Calculated properties

Calculations on KBaTaO4 (I4mm) with r²SCAN yield an energy above hull of 0.0 meV/atom, a cohesive energy of 6.15 eV/atom, a density of 6.42 g/cm³ and a formation energy with spin-orbit coupling of -2.978 eV/atom.
Calculations on BiAlGeO5 (C2/c) with r²SCAN yield a hole mass (along b) of 0.78 m_e, a hole mass (at 14° from the normal to the bc plane) of 1.1 m_e and a hole mass (at 14° from c) of 5.0 m_e.
With r²SCAN, we obtain for DyIrSi (Pnma) an elastic constant (C44) of 110 GPa, an elastic constant (C55) of 87.5 GPa and an elastic constant (C66) of 92.9 GPa.
Calculations on (HPOI3)(AsF6) (Pnma) with HSE yield a computed band gap of 3.29 eV.
Calculations on substitutional Co on the Li site (CoLi) in alpha-trilithium borate (site 4e at 0.01 0.23 0.48) with DD-RSH-CAM yield a transition level above valence band (+2/+1) of 0.81 eV, a transition level below conduction band (+2/+1) of 9.20 eV, a transition level above valence band (+1/0) of 7.24 eV, a transition level below conduction band (+1/0) of 2.77 eV, a transition level above valence band (0/-1) of 8.67 eV and a transition level below conduction band (0/-1) of 1.34 eV.
With r2SCAN+rVV10, we obtain for C10H12O2S4W (P-1) a distance to the next valence band of 0.16 eV.
Calculations on FrRb3Au4 (R-3m) with r²SCAN yield a field gradient Vzz (Fr) of -0.54 ×10²¹ V/m² and a field gradient's asymmetry (Fr) of 0.00.
With r²SCAN, we obtain for the (211) GdMnB4 surface (Pbam) (remark: on (211), N next to Gd, H to B and Gd) a barrier to splitting adsorbed NH3 in r2SCAN of 0.71 eV, an energy of NH3's fragments side by side in r2SCAN of -1.25 eV and a transition-state energy for splitting NH3 in r2SCAN of -0.287 eV.
Calculations on Zr2CuAg (P4mm) with r²SCAN yield a mean Bader charge (Cu) of -0.69 e and a mean Bader charge (Ag) of -0.84 e.
With r2SCAN+rVV10, we obtain for AgPb2Cl6 (P42/mnm) a states at the Fermi level per eV per atom of its element (Ag 4d) of 1.21, a states at the Fermi level per eV per atom of its element (Pb 6s) of 0.36, a states at the Fermi level per eV per atom of its element (Pb 6p) of 0.033 and a states at the Fermi level per eV per atom of its element (Cl 3p) of 0.57.
With r²SCAN, we obtain for AgPtAsS2 (Cmc2_1) a static dielectric constant of 19.2.
With r²SCAN, we obtain for the (10-10) surface of Hf9Mo4Si (P63/mmc) (ending in 2 Hf over 2 Hf) a work function of 3.38 eV.
Calculations on Ta5Mn4Rh (P4/mmm) with r²SCAN yield an electrons per atom (filled shells, Ta 5d) of 4.0, a band centre from the Fermi level (filled shells, Ta 5d) of -3.08 eV, an electrons per atom (filled shells, Mn 3d) of 6.0, a band centre from the Fermi level (filled shells, Mn 3d) of -2.14 eV, an electrons per atom (filled shells, Rh 4d) of 8.2 and a band centre from the Fermi level (filled shells, Rh 4d) of -3.72 eV.
Calculations on ordered Hg0.5Zn0.5Te (I-42d) (at 4.5 GPa) with LDA yield a lowest optical phonon at the zone centre (negative if imaginary) of 15.41 cm⁻¹.
Calculations on the amorphous-SiO2/mostly crystalline HfO2 interface with an oxide layer of B and Ag in a 75:25 ratio with r²SCAN (remark: a learned potential made the glass) yield a threshold shift of -0.613 V, an added thickness of 2.131 Å and an energy per cation from its crystalline oxide of 0.040 eV.
With HSE, we obtain for lithium zirconium nitride (P-3m1) a computed least direct gap of 3.54 eV and a computed band gap with spin-orbit coupling of 2.75 eV.
Calculations on spinel Y2MgS4 (Fd-3m) (at 300 K) with r²SCAN yield a median free path (heat carriers) of 100 nm, a median speed (heat carriers) of 2.7 km/s and a median lifetime (heat carriers) of 41 ps.
With r²SCAN, we obtain for BaRhAs2 (Fmm2) a permittivity at 633 nm (ε1) of 6.3 and a permittivity at 633 nm (ε2) of 10.
With r²SCAN, we obtain for NaCuHgSnSSe3 (P1) (remark: without LO-TO splitting) a highest zone-center phonon of 317 cm-1.
With r²SCAN, we obtain for Ca5LaIn3 (P6_3/mcm) a states at the Fermi level of 1.01 per eV per atom.
With r²SCAN, we obtain for La3Ru3Al (Cmcm) a resistivity times mean free path along worst axis of 32.6 ×10⁻¹⁶ Ω m².
With r2SCAN+rVV10, we obtain for NbVS6 (Pm) a largest atomic moment of 1.14 μB, a magnetisation of 0.00 T and a lead of parallel spins over the best other order of -25 meV per magnetic atom.
With r²SCAN, we obtain for SrPdO3 (P63mc) a distance to the next valence band of 0.17 eV.
Calculations on holes in InGaSnF6 (P3m1) with r2SCAN with spin–orbit coupling yield a highest power factor over relaxation time (300 K) of 16 ×10¹⁰ W/(m K² s), a highest power factor over relaxation time (600 K) of 24 ×10¹⁰ W/(m K² s) and a highest power factor over relaxation time (900 K) of 25 ×10¹⁰ W/(m K² s).
With r2SCAN+rVV10, we obtain for P2TeS6 (R3) a field gradient Vzz (Te) of 3.22 ×10²¹ V/m² and a field gradient's asymmetry (Te) of 0.00.
Calculations on V6IrSi (Pm-3) with r²SCAN yield a states at Fermi level with spin-orbit coupling of 1.02 per eV per atom and a cohesive energy with spin-orbit coupling of 5.38 eV/atom.
With LDA, we obtain for Mg4CdS5 (I-4m2) a formation energy of -1.35 eV/atom.
With r²SCAN, we obtain for BaSrYBiO6 (P222) a field gradient Vzz (Y) of 0.50 ×10²¹ V/m², a field gradient's asymmetry (Y) of 0.90, a field gradient Vzz (Bi) of 0.65 ×10²¹ V/m², a field gradient's asymmetry (Bi) of 0.63, a quadrupole coupling size (Bi) of 6.60 MHz and a highest NQR line (Bi) of 1.06 MHz.
With r²SCAN, we obtain for perovskite MnVO3 (Pnma) a computed band gap of 0.00 eV.
With r2SCAN+rVV10, we obtain for La6MgGe2Se14 (P3) a bulk over shear modulus of 1.93, a longitudinal sound speed of 4.11 km/s, a transverse sound speed of 2.27 km/s, a mean sound speed of 2.53 km/s, a Debye temperature of 253 K and a minimum lattice thermal conductivity of 0.54 W/(m K).
With r2SCAN+rVV10 with HSE06 band edges, we obtain for FeGa3 (111) with a WSe2 (0001) overlayer a valence offset (film less substrate) of -0.53 eV and a conduction offset (film less substrate) of -0.04 eV.
With PBEsol+D3(BJ), we obtain for InAl3B2P6 (P3m1) a computed gap between filled and empty levels of 0.000 eV.